DFT results

With r2SCAN+rVV10, we obtain for orthorhombic ordered BiTe₀.₅S₂.₅ (Cmcm, No. 63) a hole effective mass along the a axis of 0.22 mₑ, a hole eff. mass (c direction) of 1.9 mₑ and a mh* (∥ b) of 2.2 mₑ.